{"compound": "Tb6Er2YSc3", "space_group": "C2/m, no. 12", "method": "DFT-r2SCAN", "E_hull [meV per atom]": 77, "electronic DOS g(EF) [per eV per atom]": 1.39, "bare linear specific-heat coefficient γb [mJ/(mol K²)]": 39.2, "theoretical density [g cm⁻³]": 6.89, "μ_net without 4f moments [μB per formula unit]": 0.86}
{"compound": "Mg6In5", "space_group": "Cmmm, no. 65", "method": "DFT-r2SCAN", "E_hull [meV per atom]": 54, "E_coh [eV atom⁻¹]": 2.10, "electronic DOS g(EF) [per eV per atom]": 0.39, "bare linear specific-heat coefficient γb [mJ/(mol K²)]": 10.2, "theoretical density [g cm⁻³]": 4.55}